With GGA-PBEsol, we obtain for Ga2Al2BAs5 (Cm) (Cm ordered phase, 53% dissimilar pairs) (remark: doubtful: it relaxed to a cell whose proportions differ from the given one's by over 8%) a calculated band gap of 0.7 eV.